crystal; symmetry; functional; colour parameter L*; a* value; b*; C* value in CIELAB color space
BiIn4Sn; Pmmn, #59; r2SCAN; 93; 1; 0.00; 1
CaAuZnAl2; Imm2; r2SCAN; 82; 2; 6; 6
HfTi5C3; C2/m; r2SCAN; 71; -2; -1; 2
MgTiZn2; Fm-3m, #225; r2SCAN; 76; -4; 5; 6